[DFT-r2SCAN] tetragonal InPt7Si2 [I4/mmm, no. 139]: E_form = -0.7 eV per atom
[DFT-r2SCAN] orthorhombic RhZrGe2 [Pbam, no. 55]: Im ε_inter at ħω = 0.5 eV = 67, Im ε_inter at ħω = 0.75 eV = 38, Im ε_inter at ħω = 1 eV = 34, Im ε_inter at ħω = 1.25 eV = 26, Im ε_inter at ħω = 1.5 eV = 18, Im ε_inter at ħω = 2 eV = 19
[DFT-r2SCAN] rhombohedral RuLaBa2O6(11-20) surface [R-3, no. 148], half a plane of O termination above O: site-projected magnetic moment of the outermost Ru atoms = 1.37 μ_B
[r²SCAN+U] orthorhombic VBi2O5 [Ama2, no. 40]: distance to the convex hull = 112 meV per atom, ρ_calc = 8.13 g/cm^3, formation enthalpy with spin-orbit coupling = -1.610 eV per atom
[r²SCAN+rVV10 with HSE06 band edges] cubic CuCl(110)/tetragonal Si3Ge(112) [diamond structure (110)] (remark: this method missed its lab check): valence-band offset (CuCl minus Si3Ge) = -1.10 eV
[DFT (LDA)] tetragonal Zn4CuAg [P4/mmm, no. 123] (remark: without LO-TO splitting): maximum zone-center phonon frequency (no LO-TO splitting) = 233 cm-1
[DFT-r2SCAN] tetragonal PtMoTa2 [P4/mmm, no. 123]: elastic stiffness C11 = 354 GPa, elastic stiffness C12 = 179 GPa, elastic stiffness C13 = 220 GPa, elastic stiffness C33 = 330 GPa, elastic stiffness C44 = 97.6 GPa, elastic stiffness C66 = 97.8 GPa
[DFT-r2SCAN] hexagonal PdGdP [P6_3/mmc, no. 194]: average interband ε₂ between 800 and 2500 nm = 7.3
[DFT-HSE06] monoclinic ordered Cs0.5Na0.5CdSb [C2/m, no. 12]: calculated band-gap energy = 0.3 eV
[DFT-r2SCAN] MgZrIr2 [P4/mmm]: absolute value of eQV_zz/h at the zirconium nucleus = 10.5 MHz, highest Zr NQR frequency = 3.16 MHz
[HSE06 with spin–orbit coupling] tetragonal Ag2KPS4 [I-42m, no. 121], hole-type charge carriers: peak τ-scaled power factor σS²/τ at 300 K = 9.9 ×10¹⁰ W/(m K² s), peak τ-scaled power factor σS²/τ at 600 K = 26 ×10¹⁰ W/(m K² s), peak τ-scaled power factor σS²/τ at 900 K = 40 ×10¹⁰ W/(m K² s)
[r²SCAN+rVV10] monoclinic Bi2Rb3As [C2/c, no. 15]: average Rb Bader charge = 0.72 e, average Bi Bader charge = -0.61 e, average As Bader charge = -0.93 e
[DFT-r2SCAN] monoclinic CuK2P4O12 [Cc, no. 9]: distance to the convex hull = 0.0 meV per atom, cohesive energy = 5.04 eV per atom, ρ_calc = 2.92 g/cm^3; vs observed: density = 2.91 g/cm³ (single crystal, X-ray diffraction)
[BEEF-vdW, with its ensemble's spread] OsAl2 [I4/mmm]: E_form = -0.6 eV per atom
[r²SCAN+rVV10] orthorhombic BaP4Te2 [Pnma, no. 62], for T = 300 K: phonon frequency below which 50% of the heat is carried = 66 cm-1, phonon frequency below which 90% of the heat is carried = 188 cm-1
[r²SCAN+rVV10 shifted to the HSE06 gap] orthorhombic GaBa3Sb3 [Pnma, no. 62]: long-wavelength refractive index = 3.21, high-frequency dielectric constant = 10.3, refractive index n (λ = 589 nm) = 3.66, zero-frequency electronic birefringence Δn(0) = 0.201, 589 nm birefringence = 0.077, energy at which direct absorption first reaches 1 per micrometre = 1.07 eV
[DFT-HSE06] monoclinic V2Zn2Cu3CsO10Cl [C2, no. 5]: largest sphere-integrated Cu moment magnitude = 0.72 μ_B
[DFT-r2SCAN] hexagonal In2MnHf6 [P-62m, no. 189]: Hf 5d orbital occupancy per atom = 3.0, E_F-referenced center of mass of the occupied Hf 5d partial DOS = -1.56 eV, Mn 3d orbital occupancy per atom = 5.8, E_F-referenced center of mass of the occupied Mn 3d partial DOS = -2.30 eV, In 5s orbital occupancy per atom = 1.1, E_F-referenced center of mass of the occupied In 5s partial DOS = -5.98 eV
[r²SCAN+rVV10] hexagonal LaCaTe2 [P6_3/mmc, no. 194]: E_F-referenced center of mass of the occupied Te 5p partial DOS = -3.63 eV
[r²SCAN+rVV10] monoclinic Ag2RhBa8 [C2/m, no. 12]: EFG tensor eigenvalue V_zz for Rh = -2.52 ×10²¹ V/m², η of the EFG at Rh = 0.46, EFG tensor eigenvalue V_zz for Ag = 6.91 ×10²¹ V/m², η of the EFG at Ag = 0.04
[DFT-r2SCAN] Ca2SnO4 [Imma]: highest polar LO phonon frequency = 679 cm-1
[HSE06 with spin–orbit coupling] Ga4GeSb2Se [I-42m], electrons: peak τ-scaled power factor σS²/τ at 300 K = 4.1 ×10¹⁰ W/(m K² s), peak τ-scaled power factor σS²/τ at 600 K = 13 ×10¹⁰ W/(m K² s), peak τ-scaled power factor σS²/τ at 900 K = 28 ×10¹⁰ W/(m K² s)
[DFT-r2SCAN] rhombohedral CuPdBaSi [R3m, no. 160]: DOS(E_F) = 0.39 per eV per atom
[DFT-PBEsol] tetragonal ordered SrTe0.25Se0.75 [P4/mmm, no. 123]: lowest optical phonon frequency at Γ (imaginary shown as negative) = 41.87 cm-1, relative permittivity ε_r (electronic contribution, averaged over directions) = 5.633, direction-averaged n(0) = 2.373, signed birefringence (n_ε − n_ω) = -0.012
[DFT-r2SCAN] orthorhombic Sc3PSe2 [Immm, no. 71]: Im ε_inter at ħω = 3 eV = 5.3, Im ε_inter at ħω = 5 eV = 7.6
[DFT-PBEsol] monoclinic ordered Cu2HgSi0.5Ge0.5S4 [Pm, no. 6] (remark: without LO-TO splitting): maximum zone-center phonon frequency (no LO-TO splitting) = 494 cm-1
[r²SCAN+rVV10] cubic Al(111)/tetragonal Cu2CdSnTe4(101), coincidence cell 4: minimum atom–atom distance between film and substrate = 2.71 Å, potential step due to the interface dipole = -0.547 eV
[DFT-PBEsol] tetragonal In6ScY [P4/mmm, no. 123]: lowest optical phonon frequency at Γ (imaginary shown as negative) = 56.17 cm-1, 300 K lattice-scattering resistivity in the basal plane = 19.53 uOhm cm, ρ_c (phonon-limited, 300 K) = 19.46 uOhm cm, electron-phonon mass enhancement parameter λ = 0.473, electronic MFP λ_e (T = 300 K) = 6.312 nm
[DFT-PBEsol] tetragonal RuVHf2 [P4/mmm, no. 123], at the lattice parameters of Hf2TaRu: C13 = 84.71 GPa, C33 = 175.2 GPa, C44 = 68.58 GPa, Poisson's ratio (Hill) = 0.281, polycrystalline P-wave velocity = 4.296 km s⁻¹, shear sound speed (polycrystalline) = 2.372 km s⁻¹
[revPBE0] monoclinic MnMg11B4N12 [Cm, no. 8], near configuration: calculated maximum gap around the Fermi energy = 1.534 eV, calculated E_gap (HOMO-LUMO) = 1.534 eV, total spin magnetic moment of the cell = 8 μ_B, largest single-site spin moment (m_max) = 4.090 μ_B
[r²SCAN+U] monoclinic CoAgTeO6 [Cc, no. 9]: B_0 = 116 GPa
[r²SCAN+rVV10 with HSE06 band edges] monolayer ZrSe2 on Tl(10-10) (remark: this method failed a lab check: a barrier's change between two contacts, against spectra): barrier height Φ_Bn = 0.208 eV, barrier height Φ_Bp = 0.834 eV